{"formula": "Li3P2", "sg": "Immm", "xc": "r²SCAN", "net magnetic moment [μB/formula unit]": 0.00}
{"formula": "CoPt2NiAl4", "sg": "I4mm", "xc": "LDA", "net magnetic moment [μB/formula unit]": 0.00}